DFT results

gold chloride AuCl3 (space group P21/c) by r²SCAN+rVV10, corrected for spin-orbit coupling -> enthalpy of formation -0.5 eV/atom [measured: formation enthalpy -28.3 kcal/mol (298 K)]
TaZn (space group P4/mmm) by HSE06 -> enthalpy of formation 0.0 eV/atom
Ge2 In2 O7 (space group Fd-3m) by r²SCAN -> enthalpy of formation -1.8 eV/atom
F4 N2 Ni1 O2 (space group C2/m) by r²SCAN+rVV10 -> enthalpy of formation -1.1 eV/atom
Ag1 Ga1 Mg2 S2 Se2 (space group Fmm2) by r²SCAN -> enthalpy of formation -1.1 eV/atom
TaNbCo3Ni (space group R3m) by r²SCAN -> enthalpy of formation -0.1 eV/atom
B1 Cu1 Te2 (space group Pna21) by HSE06+D3 -> enthalpy of formation 0.1 eV/atom
RuP4 (space group C2221) by LDA -> enthalpy of formation -0.5 eV/atom
TlNpO3 (space group P4/mbm) by r²SCAN+U -> enthalpy of formation -2.5 eV/atom
BaPt4In4 (space group P42/nmc) by r²SCAN -> enthalpy of formation -0.7 eV/atom
Li3YMg4 intermetallic (space group P4/mmm) by r²SCAN -> enthalpy of formation -0.1 eV/atom
La2HfSn2 (space group Immm) by SevenNet-l3i5 (machine-learned potential) -> enthalpy of formation -0.5 eV/atom
Al3 As2 In1 N2 (space group Cm) by r²SCAN+SOC (remark: doubtful: it includes the strain energy of another functional's geometry) -> enthalpy of formation -0.5 eV/atom
Rb5I4Br (space group I4/mmm) by r²SCAN+rVV10 -> enthalpy of formation -1.8 eV/atom
zirconium carbide ZrC (space group P6/mmm) by LAK (remark: doubtful: it includes the strain energy of another functional's geometry) -> enthalpy of formation -0.1 eV/atom [measured: ZrC (cubic, Fm-3m): formation enthalpy -47.7 kcal/mol]
Ge1 Li2 O3 (space group Cc) by LDA (remark: doubtful: it includes the strain energy of another functional's geometry) -> enthalpy of formation -2.2 eV/atom